First-principles data

| Crystal | Space group | Case | Method | Remark | Result |
|---|---|---|---|---|---|
| TiAlSi | P-62m | - | GGA-PBEsol | - | density of states within about 0.2 eV of the Fermi level 0.824 states/eV per atom; shear modulus (Hill average) 45.87 GPa; Young's modulus (Hill average) 123.4 GPa; elastic constant C11 194.6 GPa; elastic constant C12 134.6 GPa; elastic constant C13 89.20 GPa |
| tetragonal yttrium disilicide | - | (110)-plane biaxial strain: +0.5% | vdW-DF3-opt2 | - | density of states within about 0.2 eV of the Fermi level 0.373 states/eV per atom; energy relative to the unstrained cell 0.512 meV/atom; mean in-plane stress, positive in tension 0.934 GPa |
| YZr2Rh3 | #123 | - | HISS+SOC | doubtful | density of states within about 0.2 eV of the Fermi level 0.495 states/eV per atom |
| Ba3MgO | #221 | (001)-plane biaxial strain: -2% | GGA-PBEsol | - | density of states within about 0.2 eV of the Fermi level 0.959 states/eV per atom; energy relative to the unstrained cell 2.358 meV/atom; mean in-plane stress, positive in tension -0.684 GPa |
| Mn2SeTe | #59 | - | LAK | not the ground state | density of states within about 0.2 eV of the Fermi level 0.080 states/eV per atom; spin polarisation near the Fermi level 36.37 %; largest spin moment on one atom 4.517 μB |
| HfTi3N2 | P4mm | +0.75% uniaxial strain along [001] | vdW-DF3-opt2 | - | density of states within about 0.2 eV of the Fermi level 0.514 states/eV per atom |
| Ta2CuPdAl2 | C2/m | - | DFT-LDA | - | density of states within about 0.2 eV of the Fermi level 0.656 states/eV per atom |
| Co2Fe3 | #12 | - | r²SCAN | - | density of states within about 0.2 eV of the Fermi level 0.440 states/eV per atom; spin polarisation near the Fermi level -38.22 %; shear modulus (Hill average) 108.4 GPa; Young's modulus (Hill average) 274.6 GPa; largest spin moment on one atom 2.854 μB; Poisson's ratio (Hill average) 0.266 |
| Pd8SeS | #81 | ε_[100] = +1.6%, uniaxial | WC | - | density of states within about 0.2 eV of the Fermi level 0.519 states/eV per atom |
| Mo2RhNi(100) | #139 | slab thickness = 5.6 Å | GGA-PBEsol | - | density of states within about 0.2 eV of the Fermi level 1.320 states/eV per atom |
| Ba3La | #225 | - | MS2 | - | density of states within about 0.2 eV of the Fermi level 1.144 states/eV per atom; mean Fermi velocity 3.093 10⁵ m/s |
| Co2WSi2 | #139 | - | r²SCAN | - | density of states within about 0.2 eV of the Fermi level 0.671 states/eV per atom |